Task: estimate the PBEsol result for V<sub>2</sub>Al [No. 63] ((010) in-plane biaxial strain of +2%).
Answer: density of states within about 0.2 eV of the Fermi level 0.969 states/eV per atom, energy relative to the unstrained cell 5.932 meV/atom and mean in-plane stress, positive in tension 3.371 GPa

Task: estimate the WC result for ordered Ba<sub>0.5</sub>Sr<sub>0.5</sub>Al<sub>2</sub> [No. 216].
Answer: density of states within about 0.2 eV of the Fermi level 0.556 states/eV per atom

Q: What does PBEsol give for Co<sub>2</sub>Pt<sub>2</sub>PdNi [No. 99] ((001) in-plane biaxial strain of -0.75%)?
A: The density of states within about 0.2 eV of the Fermi level is 1.071 states/eV per atom, the spin polarisation near the Fermi level is -58.62 %, the largest spin moment on one atom is 1.880 μB, the energy relative to the unstrained cell is 1.560 meV/atom and the mean in-plane stress, positive in tension is -2.689 GPa.

Task: estimate the LDA result for rutile VO2 [P42/mnm] (+1.5% uniaxial strain along [110], other dimensions held).
Answer: density of states within about 0.2 eV of the Fermi level 0.582 states/eV per atom, spin polarisation near the Fermi level 74.37 % and largest spin moment on one atom 0.971 μB

Q: What does HSE06 give for Ta<sub>4</sub>AuSiC<sub>2</sub> [No. 187]?
A: The density of states within about 0.2 eV of the Fermi level is 0.302 states/eV per atom.

Task: estimate the r²SCAN result for MgRu2ZnGa2 [P-3m1].
Answer: density of states within about 0.2 eV of the Fermi level 0.429 states/eV per atom, Drude plasma energy (mean over directions) 4.599 eV, Drude plasma energy (in the basal plane) 5.285 eV, Drude plasma energy (along c) 2.756 eV, resistivity times mean free path, ρλ (mean over directions) 13.61 10⁻¹⁶ Ω m² and resistivity times mean free path, ρλ (in the basal plane) 10.55 10⁻¹⁶ Ω m²

Task: estimate the PBEsol result for Hf<sub>2</sub>N [No. 58].
Answer: density of states within about 0.2 eV of the Fermi level 0.427 states/eV per atom, Drude plasma energy (mean over directions) 3.950 eV and resistivity times mean free path, ρλ (mean over directions) 15.31 10⁻¹⁶ Ω m²

Task: estimate the optB88-vdW result for In<sub>2</sub>BBi<sub>3</sub> [No. 8].
Answer: density of states within about 0.2 eV of the Fermi level 0.518 states/eV per atom

Task: estimate the PBEsol result for the (100) surface plane of Ga<sub>2</sub>Sn<sub>2</sub>Bi [No. 127] (d<sub>slab</sub> = 8.6 Å).
Answer: density of states within about 0.2 eV of the Fermi level 0.485 states/eV per atom

Task: estimate the PBEsol result for BaCu<sub>2</sub>Ga<sub>5</sub> [No. 71].
Answer: density of states within about 0.2 eV of the Fermi level 0.336 states/eV per atom, shear modulus (Hill average) 38.83 GPa, Young's modulus (Hill average) 98.10 GPa, Poisson's ratio (Hill average) 0.263, longitudinal speed of sound in a polycrystal 4.165 km/s and transverse speed of sound in a polycrystal 2.361 km/s

Task: estimate the HSEsol result for Au<sub>3</sub>Ag<sub>4</sub> [No. 71] (uniaxial strain ∥ [010]: +3.6%, transverse dimensions constant).
Answer: density of states within about 0.2 eV of the Fermi level 0.208 states/eV per atom, energy relative to the unstrained cell 9.970 meV/atom and uniaxial stress, positive in tension 5.031 GPa

Task: estimate the MS-PBEl result for Sc2HfNiCu2Al3 [Amm2] (+3.6% biaxial strain in the (001) plane).
Answer: density of states within about 0.2 eV of the Fermi level 0.658 states/eV per atom